formula & symmetry & case & theory & remark & result \\
\hline
BaTe3O8 & C2/c & electrons & r2SCAN+SOC & - & peak τ-scaled power factor σS²/τ at 300 K 14 ×10¹⁰ W/(m K² s); peak τ-scaled power factor σS²/τ at 600 K 27 ×10¹⁰ W/(m K² s); peak τ-scaled power factor σS²/τ at 900 K 36 ×10¹⁰ W/(m K² s) \\
Sc$_2$Pt$_3$CuSi$_4$ & P$\bar{4}$m2 & - & r2SCAN & - & resistivity–mean free path product along the worst axis 13.8 ×10⁻¹⁶ Ω m² \\
bcc Na(100) deposited on rock-salt CdO(100) & - & - & r2SCAN+rVV10 & - & shortest nearest-neighbor distance across the interface 2.24 Å; dipole potential step across the interface -1.03 eV \\
InNb$_4$Te$_8$ & Imm2 & - & r2SCAN+rVV10 & - & net magnetic moment μ 0.08 μB per atom \\
InSbTe3 & Cmm2 & - & vdW-DF2 & doubtful: it includes the strain energy of another functional's geometry & formation energy -0.04 eV/atom \\
Fe$_5$B$_6$ & Cmmm & (131) slab, B termination above Fe$_2$B$_2$ & r2SCAN & - & local magnetic moment of the topmost Fe atoms 2.35 Bohr magnetons \\
Sr2MgPd4Sb3 & P-4m2 & - & r2SCAN & metallic, and in good metals electrons carry most of the heat & v$_l$ 3.94 km s⁻¹; transverse wave speed c$_T$ 1.81 km s⁻¹; average sound velocity 2.04 km s⁻¹; Debye temperature 214 K; minimal lattice thermal conductivity (k$_{min}$) 0.52 W/m·K \\
Ta$_4$GeB$_2$As & P$\bar{6}$m2 & - & r2SCAN & - & Fermi-level density of states g(E$_F$) in the presence of SOC 0.44 per eV per atom \\
Co4PdGa5 & P4/mmm & - & r2SCAN & - & net magnetic moment μ 0.00 μB per atom \\
ordered In$_{0.5}$Al$_{0.5}$N & P$\bar{4}$m2 & - & PBEsol & - & atomic volume 12.7 Å³/atom \\
Th$_4$Cr$_2$Ni$_2$Si$_6$CSe$_2$ & I4/mmm & (001) slab & r2SCAN & - & work function 4.43 eV \\
Ti$_2$ZnN & Cmcm & - & r2SCAN & - & atomic volume 12.6 Å³/atom \\